{"compound": "Ga₅Al₃Se₅S₃", "space_group": "No. 156", "method": "r²SCAN+D3(BJ)", "unit-cell volume [Å³]": 374.7, "number of formula units Z": 1}
{"compound": "SnZn3S4", "space_group": "P-43m", "method": "HSE06 hybrid DFT", "unit-cell volume (Z = 1) [Å³]": 185.0}
{"compound": "ZrPtGe2", "space_group": "P4/nmm", "method": "GGA-PBEsol", "unit-cell volume (Z = 2) [Å³]": 135.6, "volume per atom [Å³]": 16.96}
{"compound": "TiNb₂Pb", "space_group": "No. 131", "method": "HSE06 hybrid DFT", "unit-cell volume (Z = 2) [Å³]": 150.4, "volume per atom [Å³]": 18.80}
{"compound": "ZnSe", "space_group": "P6422", "method": "Stillinger-Weber (force field)", "unit-cell volume [Å³]": 129.8, "number of atoms in the cell": 6}
{"compound": "GaAsO4", "space_group": "P-43n", "method": "HSE06 hybrid DFT", "unit-cell volume [Å³]": 749.9, "number of atoms in the cell": 36}
{"compound": "zinc-blende InAs", "space_group": "F-43m", "method": "PET-OMat-S (machine-learned potential)", "unit-cell volume (Z = 4) [Å³]": 237.4}
{"compound": "Cu₃GeO₄", "space_group": "No. 8", "method": "rev-vdW-DF2", "unit-cell volume (16 atoms) [Å³]": 179.6}
{"compound": "La₂Ir₃Si", "space_group": "No. 166", "method": "r2SCAN meta-GGA", "unit-cell volume (hexagonal axes) [Å³]": 336.6, "number of atoms in the cell": 18, "volume per atom [Å³]": 18.70}
{"compound": "RbIrTe₂", "space_group": "No. 166", "method": "r²SCAN+rVV10", "unit-cell volume (hexagonal axes) [Å³]": 346.8, "number of atoms in the cell": 12}
{"compound": "Ra₂SH₂", "space_group": "No. 139", "method": "LAK", "unit-cell volume (Z = 2) [Å³]": 259.5, "volume per atom [Å³]": 25.95}
{"compound": "NbNi₂Si₂", "space_group": "No. 139", "method": "HSE06 hybrid DFT", "unit-cell volume [Å³]": 126.6, "number of formula units Z": 2}
{"compound": "Ga₂Si₂S₃O₃", "space_group": "No. 1", "method": "optB88-vdW", "unit-cell volume (10 atoms) [Å³]": 163.8}
{"compound": "CeTeO5", "space_group": "C2/c", "method": "r2SCAN meta-GGA", "unit-cell volume [Å³]": 397.0, "number of formula units Z": 4}
{"compound": "TlCuThSe₃", "space_group": "No. 63", "method": "GGA-PBE", "unit-cell volume [Å³]": 681.6, "number of formula units Z": 4}
{"compound": "RuPt", "space_group": "No. 51", "method": "r2SCAN meta-GGA", "unit-cell volume [Å³]": 57.83, "number of formula units Z": 2}
{"compound": "body-centered cubic palladium", "method": "optB86b-vdW", "unit-cell volume (2 atoms) [Å³]": 30.03}
{"compound": "Lu₃CuGeS₇", "space_group": "No. 173", "method": "GGA-PBEsol", "unit-cell volume (24 atoms) [Å³]": 453.1}
{"compound": "RbLiPbF₆", "space_group": "No. 149", "method": "GGA-PBEsol", "unit-cell volume (9 atoms) [Å³]": 159.2}
{"compound": "NaTi₃Ru₃AlBi", "space_group": "No. 119", "method": "r2SCAN meta-GGA", "unit-cell volume (36 atoms) [Å³]": 648.7, "volume per atom [Å³]": 18.02}
{"compound": "C54-titanium disilicide", "method": "r2SCAN meta-GGA", "unit-cell volume (Z = 8) [Å³]": 335.0}
{"compound": "Fe₇InN₂", "space_group": "No. 225", "method": "r2SCAN meta-GGA", "unit-cell volume [Å³]": 456.0, "number of formula units Z": 4}
{"compound": "Sc₅RhAg₄", "space_group": "No. 123", "method": "GGA-PBEsol", "unit-cell volume [Å³]": 186.7, "number of formula units Z": 1, "volume per atom [Å³]": 18.67}
{"compound": "GeNiSi", "space_group": "No. 216", "method": "GGA-PBE", "unit-cell volume (12 atoms) [Å³]": 176.5}
{"compound": "Ta₂TeSe₂", "space_group": "No. 11", "method": "r2SCAN meta-GGA", "unit-cell volume [Å³]": 219.6, "number of atoms in the cell": 10}
{"compound": "LiGa₂Al₄SnAs₇", "space_group": "No. 160", "method": "r2SCAN meta-GGA", "unit-cell volume (hexagonal axes, 45 atoms) [Å³]": 1059}
{"compound": "B2 nickel monoaluminide", "space_group": "No. 221", "method": "GGA-PBE", "unit-cell volume [Å³]": 24.23, "number of atoms in the cell": 2}
{"compound": "Sr₃TiNb₂O₁₀", "space_group": "No. 63", "method": "r2SCAN meta-GGA", "unit-cell volume [Å³]": 842.9, "number of atoms in the cell": 64}
{"compound": "LaNiSnN", "space_group": "P4/nmm", "method": "GGA-PBEsol", "unit-cell volume [Å³]": 141.5, "number of formula units Z": 2}
{"compound": "TiPt₅", "space_group": "No. 10", "method": "PET-OMat-S (machine-learned potential)", "unit-cell volume (Z = 1) [Å³]": 92.64}
{"compound": "TaNb₄P₅", "space_group": "No. 12", "method": "r2SCAN meta-GGA", "unit-cell volume [Å³]": 326.7, "number of formula units Z": 2}
{"compound": "Ga₂NP", "space_group": "No. 156", "method": "SevenNet-l3i5 (machine-learned potential)", "unit-cell volume (4 atoms) [Å³]": 65.01}